First-principles data

Ca5Cu2Sn (I4/mcm) by r2SCAN meta-GGA => reflectivity at 450 nm 45 %, reflectivity at 550 nm 55 %, reflectivity at 633 nm 60 %, reflectivity at 650 nm 59 %
Pd3Te2 (R32) by r2SCAN meta-GGA => (1/ρ)(dρ/dT) at 300 K 0.35 % per K, volume resistivity at 77 K 3.3 μΩ cm, resistivity of a 8 nm nanowire along the most favorable of the three axes at 300 K 36 μΩ cm, current-weighted carrier mean free path ℓ (300 K) 13 nm, Drude lifetime τD at T = 300 K 19 fs, electronic thermal conductivity from the Wiedemann–Franz law at 300 K 40 W m⁻¹ K⁻¹